{"compound": "Pd2Au3Sn8", "space_group": "P2/m", "method": "DFT (r2SCAN)", "44 component of the elastic stiffness tensor in Voigt notation [GPa]": 24.8, "55 component of the elastic stiffness tensor in Voigt notation [GPa]": 20.8, "66 component of the elastic stiffness tensor in Voigt notation [GPa]": 31.5, "15 component of the elastic stiffness tensor in Voigt notation [GPa]": -0.7, "25 component of the elastic stiffness tensor in Voigt notation [GPa]": -5.4, "35 component of the elastic stiffness tensor in Voigt notation [GPa]": -14.9}